Calculations on CdAg6Al (P-6m2) with HSE06 yield an electronic DOS in a window of about ±0.2 eV centered on the Fermi energy of 0.275 states/eV per atom. With r2SCAN, we obtain for Y3Zr (Pmm2) an electronic DOS in a window of about ±0.2 eV centered on the Fermi energy of 1.591 states/eV per atom, a ⟨v_F⟩ of 2.299 10⁵ m/s, a free-carrier plasma energy averaged over all directions of 3.247 eV and a mean ρ_0 × λ over crystal directions of 14.28 10⁻¹⁶ Ω m². Calculations on Ni2Cu2Al3 (I4mm) (-1.2% biaxial strain in the (001) plane) with PBEsol yield an electronic DOS in a window of about ±0.2 eV centered on the Fermi energy of 0.333 states/eV per atom, an E(ε) − E(0) of 1.131 meV atom⁻¹ and a ⟨σ_∥⟩ (tension positive) of -1.267 GPa. Calculations on Hf6MoCu (Pmmm) with rev-vdW-DF2 yield an electronic DOS in a window of about ±0.2 eV centered on the Fermi energy of 1.061 states/eV per atom. Calculations on LuTe (P-6m2) with PBEsol+SOC yield an electronic DOS in a window of about ±0.2 eV centered on the Fermi energy of 1.001 states/eV per atom and a ⟨v_F⟩ of 3.744 10⁵ m/s. Calculations on the (10-10) surface plane of Ca2Zn3Al (P63/mmc) (14.5 Å thick film) with PBEsol (remark: doubtful) yield an electronic DOS in a window of about ±0.2 eV centered on the Fermi energy of 0.386 states/eV per atom. Calculations on Nb4Li3 (P6/mmm) with LDA yield an electronic DOS in a window of about ±0.2 eV centered on the Fermi energy of 0.997 states/eV per atom. Calculations on Pt3TeS2Se3 (Cm) ([010] axis strained uniaxially by -3%) with HSE06+D3(BJ) yield an electronic DOS in a window of about ±0.2 eV centered on the Fermi energy of 0.100 states/eV per atom, an E(ε) − E(0) of 8.348 meV atom⁻¹ and a uniaxial stress (+ tensile, − compressive) of -4.484 GPa. With SCAN, we obtain for ScNb2Mn3 (P4/mmm) (at p = 8 GPa) (remark: doubtful: the cells may be in different spin or electronic states, so their differences needn't come from the stated change) an electronic DOS in a window of about ±0.2 eV centered on the Fermi energy of 0.760 states/eV per atom, a spin polarisation near the Fermi level of -66.72 % and a largest local spin magnetic moment μ_spin of 0.941 μ_B. Calculations on PbSi3C3Sn (Pm) (+1% biaxial strain in the (001) plane) with PBEsol yield an electronic DOS in a window of about ±0.2 eV centered on the Fermi energy of 0.282 states/eV per atom, an E(ε) − E(0) of 2.102 meV atom⁻¹ and a ⟨σ_∥⟩ (tension positive) of 2.079 GPa. Calculations on an isolated sheet of PdF4 (Cmce) (2 monolayers) with r²SCAN+D3(BJ)-ATM yield an electronic DOS in a window of about ±0.2 eV centered on the Fermi energy of 0.450 states/eV per atom. Calculations on Y4Sn2N (I4/mmm) with r²SCAN+SOC yield an electronic DOS in a window of about ±0.2 eV centered on the Fermi energy of 0.802 states/eV per atom. With PBEsol, we obtain for LaBiS (P4/nmm) (-1.6% isotropic strain within the (001) plane) (remark: doubtful: the k-mesh, or the interpolation on it, may be too coarse) an electronic DOS in a window of about ±0.2 eV centered on the Fermi energy of 0.119 states/eV per atom. With PBEsol, we obtain for HfFe4Co (F-43m) an electronic DOS in a window of about ±0.2 eV centered on the Fermi energy of 1.334 states/eV per atom, a spin polarisation near the Fermi level of -42.78 %, a Voigt–Reuss–Hill shear modulus of 89.77 GPa, a VRH-averaged elastic modulus E of 231.6 GPa, a C11 of 281.4 GPa and a C12 of 135.2 GPa. Calculations on the (1 1 0) surface plane of RhAg3Zn4 (P4/mmm) (4.3 Å thick film) with PBEsol (remark: doubtful) yield an electronic DOS in a window of about ±0.2 eV centered on the Fermi energy of 0.355 states/eV per atom. Calculations on CsTlTaCl6 (P3m1) with TPSS yield an electronic DOS in a window of about ±0.2 eV centered on the Fermi energy of 1.103 states/eV per atom. With SOGGA, we obtain for ordered Si2.5Ge1.5C (Cm) an electronic DOS in a window of about ±0.2 eV centered on the Fermi energy of 0.103 states/eV per atom. With LDA, we obtain for YNiHgGe2 (I-4m2) (+1.5% isotropic strain within the (001) plane) an electronic DOS in a window of about ±0.2 eV centered on the Fermi energy of 0.257 states/eV per atom, an E(ε) − E(0) of 3.372 meV atom⁻¹ and a ⟨σ_∥⟩ (tension positive) of 1.940 GPa. With LDA, we obtain for Ni3C (R-3c) (+2.4% isotropic strain within the (0001) plane) an electronic DOS in a window of about ±0.2 eV centered on the Fermi energy of 0.620 states/eV per atom, an E(ε) − E(0) of 9.481 meV atom⁻¹ and a ⟨σ_∥⟩ (tension positive) of 6.759 GPa. With r2SCAN, we obtain for Sr4Zn (I4/m) an electronic DOS in a window of about ±0.2 eV centered on the Fermi energy of 1.130 states/eV per atom. Calculations on a thin (110)-oriented layer of Ti2TaIr (slab thickness of about 9 Å) with r2SCAN yield an electronic DOS in a window of about ±0.2 eV centered on the Fermi energy of 0.845 states/eV per atom. With optB86b-vdW, we obtain for TaNi2P2 (P-3m1) an electronic DOS in a window of about ±0.2 eV centered on the Fermi energy of 0.550 states/eV per atom. Calculations on the (1 0 1) surface plane of Sc5Zn4Al (P4/mmm) (6.5 Å thick film) with r2SCAN yield an electronic DOS in a window of about ±0.2 eV centered on the Fermi energy of 0.860 states/eV per atom. With HSE06, we obtain for L12 PtCu3 ([110] axis strained uniaxially by +1.5%) an electronic DOS in a window of about ±0.2 eV centered on the Fermi energy of 0.253 states/eV per atom, an E(ε) − E(0) of 1.508 meV atom⁻¹ and a uniaxial stress (+ tensile, − compressive) of 2.356 GPa.